First-principles data

amorphous Fe56Co25B14Zr5 / r²SCAN (remark: a learned potential made the glass) / density ρ 7.664 g/cm3 / ΔEf 0.001 eV per atom
Zr₆ON₆ [P3m1, no. 156] / r²SCAN / density ρ 6.83 g/cm3 / cohesive energy 7.10 eV per atom / DOS at the Fermi level 0.017 per eV per atom
AlGeSe [R-3m] / r2SCAN+rVV10 / density ρ 4.08 g/cm3 / E_compound − E_competing phases 12 meV/atom / cohesive energy 4.08 eV per atom
calcium scandate (CaSc₂O₄) [Pnma, no. 62] / r²SCAN / density ρ 3.92 g/cm3 / E_compound − E_competing phases -17 meV/atom / cohesive energy 6.76 eV per atom [observed: density 3.89 g/cm³]
Ba9In3O2 [P-3m1] / r2SCAN+rVV10 / density ρ 5.26 g/cm3 / E_compound − E_competing phases 33 meV/atom / cohesive energy 3.50 eV per atom / DOS at the Fermi level 0.92 per eV per atom
Y₅Co₃ intermetallic [Cmcm, no. 63] / r²SCAN / density ρ 5.40 g/cm3 / E_compound − E_competing phases 51 meV/atom / cohesive energy 4.38 eV per atom / DOS at the Fermi level 0.60 per eV per atom
Lu2RuO6 [P-1] / r²SCAN / density ρ 8.31 g/cm3 / E_compound − E_competing phases 20 meV/atom / cohesive energy 6.13 eV per atom
chalcopyrite cadmium germanium arsenide / r2SCAN+rVV10 / density ρ 5.58 g/cm3 / E_compound − E_competing phases -15 meV/atom / cohesive energy 3.01 eV per atom [observed: density 5.6 g/cm³ (chalcopyrite, pycnometric)]
GeAs₃S₆ [R3, no. 146] / rev-vdW-DF2 / density ρ 3.39 g/cm3 / E_compound − E_competing phases 84 meV/atom / DOS at the Fermi level 0.36 per eV per atom
zinc-blende calcium selenide / r2SCAN+rVV10 / density ρ 2.84 g/cm3 / E_compound − E_competing phases 349 meV/atom / cohesive energy 4.45 eV per atom [observed: CaSe (Fm-3m): density 3.8 g/cm³, cohesive energy 4.01 eV per atom (six-coordinate structure)]
cobalt tin antimonide (CoSn₃Sb₃) [P1, no. 1] / r2SCAN+rVV10 / density ρ 7.09 g/cm3 / cohesive energy 3.31 eV per atom / DOS at the Fermi level 0.532 per eV per atom
Bi₄Te₃S₃ [R-3m, no. 166] / r2SCAN+rVV10 / density ρ 7.20 g/cm3 / E_compound − E_competing phases 15 meV/atom / cohesive energy 3.05 eV per atom
yttrium indium tungsten nitride (YInW₂N₆) [P31m, no. 157] / r²SCAN / density ρ 8.53 g/cm3 / E_compound − E_competing phases 338 meV/atom / cohesive energy 5.55 eV per atom / DOS at the Fermi level 0.18 per eV per atom
Sc3MoB7 [Cmcm] / r²SCAN / density ρ 4.45 g/cm3 / E_compound − E_competing phases 70 meV/atom / cohesive energy 6.32 eV per atom / DOS at the Fermi level 0.14 per eV per atom
Ba₃Ag₂ intermetallic [R-3, no. 148] / r2SCAN+rVV10 / density ρ 5.23 g/cm3 / E_compound − E_competing phases 5 meV/atom / cohesive energy 2.78 eV per atom / DOS at the Fermi level 0.97 per eV per atom
a-GeO2–Bi2O3–BaO (62.5 mol% GeO2, 25 mol% Bi2O3, 12.5 mol% BaO) / r2SCAN+rVV10 (remark: a learned potential made the glass) / density ρ 6.224 g/cm3 / Young's modulus 48.6 GPa / mean cationic coordination number ⟨CN⟩ 5.00 / average distance between bonded atoms 2.172 angstrom / ΔEf -1.75 eV per atom
GeMo₂N₄ [Aea2, no. 41] / r²SCAN / density ρ 6.72 g/cm3
aluminium sulfide (Al₂S₃) [R3m, no. 160] / r2SCAN+rVV10 / density ρ 2.56 g/cm3 / cohesive energy 4.58 eV per atom [observed: Al2S3 (P61): cohesive energy 4.59 eV per atom (heats of formation); Al2S3 (wurtzite, P63mc): density 2.55 g/cm³]
Hf₅Nb₇TeS₅ [P4mm, no. 99] / r²SCAN / density ρ 9.03 g/cm3 / cohesive energy 6.17 eV per atom / DOS at the Fermi level 0.424 per eV per atom
lithium yttrium aluminum oxide (Li₂YAlO₄) [I-42m, no. 121] / r²SCAN / density ρ 3.942 g/cm3 / average nearest-neighbour interatomic distance 1.871 angstrom / a 5.043 angstrom / c-axis length 6.417 angstrom / average nearest-neighbor distance at the 8-coordinate Y site 2.495 angstrom
silver cadmium gallium telluride (Ag₃Cd₃Ga₁₁Te₂₀) [R3, no. 146] / r2SCAN+rVV10 / density ρ 5.94 g/cm3 / E_compound − E_competing phases 34 meV/atom / cohesive energy 2.98 eV per atom
Zn2TaN3 [Cmc21] / r²SCAN / density ρ 7.78 g/cm3 / E_compound − E_competing phases -107 meV/atom / cohesive energy 4.90 eV per atom
a-Zn₀.₅₆Sn₀.₄₄Ox / r2SCAN+rVV10 (remark: a learned potential made the glass) / density ρ 6.14 g/cm3
Li [Im-3m], no spin / r2SCAN+rVV10 / density ρ 0.55 g/cm3 / cohesive energy 1.62 eV per atom / DOS at the Fermi level 0.433 per eV per atom [observed: Li (Im-3m): density 0.53 g/cm³, cohesive energy 38.4 kcal/mol, or 1.67 eV per atom (heat of sublimation)]
Mg₅TaPt₆ intermetallic [Cmmm, no. 65] / r²SCAN / density ρ 12.8 g/cm3
iron zinc silicide (Fe₁₄ZnSi) [P4/mmm, no. 123] / r²SCAN / density ρ 7.76 g/cm3
Ag₂Al₂Te₃S [C2, no. 5] / r2SCAN+rVV10 / density ρ 5.14 g/cm3 / E_compound − E_competing phases 37 meV/atom / cohesive energy 3.55 eV per atom
strontium cadmium indium antimonide (SrCdInSb₂) [R-3m, no. 166] / r2SCAN+rVV10 / density ρ 5.81 g/cm3 / E_compound − E_competing phases 8 meV/atom / cohesive energy 2.92 eV per atom
CuPtPSe₂ [Cmc2₁, no. 36] / r2SCAN+rVV10 / density ρ 8.11 g/cm3 / E_compound − E_competing phases 15 meV/atom / cohesive energy 4.26 eV per atom
In₃Ga₂Sn₂ intermetallic [C2/m, no. 12] / r²SCAN / density ρ 6.86 g/cm3
calcium rhodium oxide (Ca₂RhO₄) [Pbam, no. 55] / r²SCAN / density ρ 4.78 g/cm3
aluminum tantalum oxide (Al₂TaO₅) [P1, no. 1] / r²SCAN / density ρ 6.79 g/cm3 / E_compound − E_competing phases 62 meV/atom